DFT results

Q: What does MACE-MPA-0 (machine-learned potential) give for Hf2Pt3Mn3 (Pmmm)?
A: The wavenumber of the lowest-lying optical phonon at the Brillouin zone centre (negative if imaginary) is 84.63 cm^-1.

Task: estimate the DFT-r2SCAN result for the (01-15) face of Ti4CN3 (R-3m) (top layer half a plane of N, then Ti, N, Ti and C).
Answer: E_vac − E_F 3.48 eV

Q: What does DFT-r2SCAN give for Zr2Ga2Al (Fdd2)?
A: The mean interband ε″ (800–2500 nm) is 28.

Task: estimate the DFT-r2SCAN result for BaIn2ZrSe6 (P2_1/m).
Answer: enthalpy of formation -1.25 eV/atom

Task: estimate the DFT-r2SCAN result for Sr2Pd3Ga4Al (P-4m2).
Answer: spectral width of the hyperbolic regime 0.00 eV and mean interband ε″ (800–2500 nm) 37

Q: What does DFT-r2SCAN give for RaPbTeO6 (P312) (remark: without LO-TO splitting)?
A: The highest-frequency Γ mode without LO–TO splitting is 667 cm^-1.

Q: What does r2SCAN+rVV10 give for glassy B–Y–Si–Al–O–N (13.3 at.% B, 11.7 at.% Y, 7.4 at.% Si, 6.7 at.% Al, 57.8 at.% O and 3 at.% N) (remark: a learned potential made the glass)?
A: The constant-volume specific heat (harmonic approximation, 500 K) is 0.786 J g⁻¹ K⁻¹ and the constant-volume specific heat (harmonic approximation, 600 K) is 0.833 J g⁻¹ K⁻¹.

Task: estimate the r2SCAN+U result for NaPbVF6 (P-31c).
Answer: V–F nearest-neighbor distance 1.95 Å, Na–F nearest-neighbor distance 2.26 Å and Pb–F nearest-neighbor distance 2.48 Å

Task: estimate the DFT-r2SCAN result for the (110) surface of MoPt4 (I4/mmm) (5.8 Å film).
Answer: mean nearest-neighbor separation 2.689 Å, film thickness (nucleus to nucleus) 3.779 Å and shortest nearest-neighbor distance 2.645 Å

Task: estimate the r2SCAN+rVV10 result for P42/mnm GeO2(110) on Fm-3m ThO2(110).
Answer: interfacial work of separation 0.45 J/m², closest atomic contact across the interface 2.71 Å and interface dipole (ID) 0.55 eV

Task: estimate the DFT-r2SCAN result for ScIn7O12 (C2/c).
Answer: crystallographic density D_x 6.67 g/cm³, formation energy ΔE_cp relative to the most competing phases 11 meV/atom and energy of cohesion 4.84 eV/atom

Q: What does DFT-r2SCAN give for CaZrNi2 (P4/mmm)?
A: The closest Ni–Ni contact distance is 2.64 Å, the Zr–Ni nearest-neighbor distance is 2.66 Å and the Ca–Ni nearest-neighbor distance is 3.13 Å.

Task: estimate the DFT-r2SCAN result for Ca3MgRh4N4 (I4/mmm).
Answer: volume 15.1 Å³/atom

Task: estimate the r2SCAN+rVV10 result for Ca2PdSb2 (C2/m).
Answer: Pd–Sb nearest-neighbor distance 2.65 Å and Ca–Sb nearest-neighbor distance 3.17 Å

Task: estimate the DFT-r2SCAN result for W2O3(PO4)2 (P21/m).
Answer: energy above hull (E_hull) 5 meV/atom, energy of cohesion 5.90 eV/atom, crystallographic density D_x 5.21 g/cm³ and SOC-corrected formation energy -2.298 eV/atom

Task: estimate the r2SCAN+rVV10 result for Li2C2N8·2H2O (P-1).
Answer: energy above hull (E_hull) 181 meV/atom, energy of cohesion 4.48 eV/atom and crystallographic density D_x 1.75 g/cm³

Q: What does optPBE-vdW give for AuCu3In (Imma) (remark: doubtful: it includes the strain energy of another functional's geometry)?
A: The enthalpy of formation is 0.00 eV/atom.

Task: estimate the DFT-HSE06 result for the (100) face of BaNi3Ga2 (P-1) (8.2 Å film).
Answer: electronic DOS in a window of about ±0.2 eV centered on the Fermi energy 0.392 states/eV per atom

Task: estimate the DFT-r2SCAN result for Ru2MoGe (P4/mmm).
Answer: real part of the dielectric function at 633 nm 0.67 and imaginary part of the relative permittivity at 633 nm 35

Q: What does r2SCAN with HSE06 band edges give for Nb_Hf in ordered Hf0.25Zr0.75O2 (I-42m)?
A: The zero-phonon line for hole capture in charge state 0 is 4.08 eV, the lattice relaxation energy for hole capture by the 0 charge state is 0.88 eV, the average phonon energy ⟨ħω⟩ for hole trapping at a defect of charge 0 is 73 meV, the lower bound on the HR factor for hole capture at charge 0 is 12.2 and the E_em (radiative h⁺ capture, initial charge 0) is 3.19 eV.

Q: What does DFT-PBEsol give for LaZrNbO6 (P312)?
A: The volume is 14.2 Å³/atom.

Q: What does DFT-HSE06 give for ordered Sn0.1Ge0.3Si0.6 (I-4m2) (-3% uniaxial strain along [110], other dimensions held)?
A: The theoretical band-gap energy is 0.58 eV.

Q: What does DFT (LDA) give for KNp2S6 (Immm)?
A: The magnetic moment per atom is 0.78 μB per atom.

Task: estimate the DFT-r2SCAN result for Zn2SiSe4 (I-42m).
Answer: elastic shear modulus 24.8 GPa, Young's modulus 62.5 GPa, Poisson ratio 0.26, crystallographic density D_x 4.69 g/cm³, modulus of hydrostatic compression 42.8 GPa and A_U 1.2

Q: What does DFT-r2SCAN give for NiAu2GaO4 (P-3m1)?
A: The Néel temperature is 71 K, the mean-field ordering temperature is 127 K, the spin wave (SW) bandwidth W_SW is 138 meV and the maximum magnon propagation speed is 29 km s⁻¹.

Task: estimate the DFT-r2SCAN result for KLiMnSe2 (I-4m2).
Answer: magnetic moment per atom 0.00 μB per atom

Q: What does DFT-r2SCAN give for ordered MgSe0.5Te0.5 (P3m1) (-0.5% biaxial strain in the (0001) plane)?
A: The lattice strain perpendicular to the (0001) planes is 0.425 %.

Task: estimate the r2SCAN+rVV10 result for glassy Sn–Zn–Si–O (23.5 at.% Sn, 8.3 at.% Zn, 4.3 at.% Si and 63.9 at.% O) (remark: a learned potential made the glass).
Answer: dens. 5.928 g/cm³, Young's modulus 117.957 GPa, average number of nearest neighbors per cation 5.327, average bond distance 2.014 Å and energy of formation from the elements -1.866 eV/atom

Q: What does r2SCAN+U give for Mn2Sn3O8 (P6_3mc)?
A: The maximum atomic magnetic moment μ_max is 4.21 μB, the J_s is 0.00 T and the energy advantage of parallel spin alignment over the best alternative arrangement is -9 meV per magnetic atom.

Task: estimate the r2SCAN+rVV10 result for La6Bi2ON (Fm-3m).
Answer: compression modulus 77 GPa

Q: What does r2SCAN shifted to the HSE06 gap give for Li2SrNpSe4 (P2/m)?
A: The theoretical absorption onset relative to the band gap is 0.29 eV, the direct optical absorption onset E_onset at 10 μm⁻¹ is 2.53 eV, the direct-transition absorption coefficient α(589 nm) is 1.2 per μm and the ideal solar cell efficiency for a 0.5 μm thick absorber with direct absorption only is 17.4 %.

Q: What does HSE12s give for Ba3SrZn3F14 (P31m)?
A: The theoretical minimum direct energy gap is 8.120 eV.